Simulation summary

| crystal | symmetry | functional | result |
|---|---|---|---|
| V₂P₅O₁₆ | #13 | r2SCAN+U | V-site V_zz 6.31 ×10²¹ V/m²; EFG asymmetry parameter η at the V site 0.86; absolute value of eQV_zz/h at the vanadium nucleus 7.94 MHz; maximum vanadium nuclear quadrupole resonance (NQR) frequency 1.56 MHz |
| Ti₂Ni₂RhIrGa₂ | #115 | r2SCAN meta-GGA | Ti-site V_zz 0.96 ×10²¹ V/m²; EFG asymmetry parameter η at the Ti site 0.90; absolute value of eQV_zz/h at the titanium nucleus 5.75 MHz; maximum titanium nuclear quadrupole resonance (NQR) frequency 1.12 MHz; Rh-site V_zz -0.46 ×10²¹ V/m²; EFG asymmetry parameter η at the Rh site 0.83 |
| Cs2TcF7 | C2/c | r2SCAN meta-GGA | Cs-site V_zz 7.13 ×10²¹ V/m²; EFG asymmetry parameter η at the Cs site 0.54; absolute value of eQV_zz/h at the cesium nucleus 0.591 MHz; maximum cesium nuclear quadrupole resonance (NQR) frequency 0.123 MHz; Tc-site V_zz -13.0 ×10²¹ V/m²; EFG asymmetry parameter η at the Tc site 0.26 |
| rubidium hexahydroxostannate | #148 | r2SCAN meta-GGA | O-site V_zz 11.5 ×10²¹ V/m²; EFG asymmetry parameter η at the O site 0.82; absolute value of eQV_zz/h at the oxygen nucleus 7.11 MHz; maximum oxygen nuclear quadrupole resonance (NQR) frequency 1.94 MHz; H-site V_zz 3.84 ×10²¹ V/m²; EFG asymmetry parameter η at the H site 0.03 |
| SrBi2Mo4O16 | C2/c | r2SCAN meta-GGA | Sr-site V_zz -7.52 ×10²¹ V/m²; EFG asymmetry parameter η at the Sr site 0.37; absolute value of eQV_zz/h at the strontium nucleus 55.5 MHz; maximum strontium nuclear quadrupole resonance (NQR) frequency 9.14 MHz; Bi-site V_zz -8.77 ×10²¹ V/m²; EFG asymmetry parameter η at the Bi site 0.49 |
| LaCo6Ge6 | P6/mmm | r2SCAN meta-GGA | La-site V_zz -5.78 ×10²¹ V/m²; EFG asymmetry parameter η at the La site 0.16; absolute value of eQV_zz/h at the lanthanum nucleus 28.8 MHz; maximum lanthanum nuclear quadrupole resonance (NQR) frequency 6.15 MHz; Co-site V_zz -1.97 ×10²¹ V/m²; EFG asymmetry parameter η at the Co site 0.13 |
| GaCl₂F | #52 | r2SCAN+rVV10 | Ga-site V_zz -12.6 ×10²¹ V/m²; EFG asymmetry parameter η at the Ga site 0.63; absolute value of eQV_zz/h at the gallium nucleus 52.1 MHz; maximum gallium nuclear quadrupole resonance (NQR) frequency 27.7 MHz; Cl-site V_zz 21.8 ×10²¹ V/m²; EFG asymmetry parameter η at the Cl site 0.03 |
| TlSr2Cu2AmO7 | Pmm2 | r2SCAN+U | Tl-site V_zz -44.6 ×10²¹ V/m²; EFG asymmetry parameter η at the Tl site 0.46; Sr-site V_zz -3.82 ×10²¹ V/m²; EFG asymmetry parameter η at the Sr site 0.05; absolute value of eQV_zz/h at the strontium nucleus 28.2 MHz; maximum strontium nuclear quadrupole resonance (NQR) frequency 4.69 MHz |
| Ba₂FeWO₆ | #71 | r2SCAN+U | W-site V_zz -3.14 ×10²¹ V/m²; EFG asymmetry parameter η at the W site 0.38 |
| Cs₃Pa₃ZrTe₈ | #166 | r2SCAN+rVV10 | Cs-site V_zz -10.5 ×10²¹ V/m²; EFG asymmetry parameter η at the Cs site 0.41; absolute value of eQV_zz/h at the cesium nucleus 0.873 MHz; maximum cesium nuclear quadrupole resonance (NQR) frequency 0.184 MHz; Zr-site V_zz -0.42 ×10²¹ V/m²; EFG asymmetry parameter η at the Zr site 0.00 |
| Zr₂(PO₄)₃ | #167 | r2SCAN meta-GGA | Zr-site V_zz 1.61 ×10²¹ V/m²; EFG asymmetry parameter η at the Zr site 0.00; absolute value of eQV_zz/h at the zirconium nucleus 6.86 MHz; maximum zirconium nuclear quadrupole resonance (NQR) frequency 2.06 MHz; P-site V_zz 0.54 ×10²¹ V/m²; EFG asymmetry parameter η at the P site 0.04 |
| SrNi₂RuGa₄ | #166 | r2SCAN meta-GGA | Sr-site V_zz -0.18 ×10²¹ V/m²; EFG asymmetry parameter η at the Sr site 0.00; absolute value of eQV_zz/h at the strontium nucleus 1.33 MHz; maximum strontium nuclear quadrupole resonance (NQR) frequency 0.222 MHz; Ni-site V_zz -0.46 ×10²¹ V/m²; EFG asymmetry parameter η at the Ni site 0.00 |
| Ba₂Pt₆GaGe | #166 | r2SCAN meta-GGA | Ba-site V_zz -7.76 ×10²¹ V/m²; EFG asymmetry parameter η at the Ba site 0.00; absolute value of eQV_zz/h at the barium nucleus 44.3 MHz; maximum barium nuclear quadrupole resonance (NQR) frequency 22.1 MHz; Ga-site V_zz -12.3 ×10²¹ V/m²; EFG asymmetry parameter η at the Ga site 0.00 |
| NaSiON | #29 | r2SCAN meta-GGA | O-site V_zz 4.03 ×10²¹ V/m²; EFG asymmetry parameter η at the O site 0.19; absolute value of eQV_zz/h at the oxygen nucleus 2.50 MHz; maximum oxygen nuclear quadrupole resonance (NQR) frequency 0.744 MHz; N-site V_zz -3.90 ×10²¹ V/m²; EFG asymmetry parameter η at the N site 0.05 |
| Cs₂SnSb₂S₆ | #147 | r2SCAN+rVV10 | Sb-site V_zz -29.0 ×10²¹ V/m²; EFG asymmetry parameter η at the Sb site 0.00; absolute value of eQV_zz/h at the antimony nucleus 381 MHz; maximum antimony nuclear quadrupole resonance (NQR) frequency 114 MHz; S-site V_zz -12.7 ×10²¹ V/m²; EFG asymmetry parameter η at the S site 0.84 |
| ScFeSi | #62 | r2SCAN meta-GGA | Si-site V_zz -0.35 ×10²¹ V/m²; EFG asymmetry parameter η at the Si site 0.89 |